Calculated properties

Fe2IrZn (P4/mmm) by DFT-PBEsol → elastic stiffness c12 195.1 GPa, elastic stiffness c13 167.4 GPa, elastic stiffness c33 284.8 GPa, elastic stiffness c44 121.2 GPa, maximum site-projected spin moment 2.714 Bohr magnetons, ν_VRH 0.324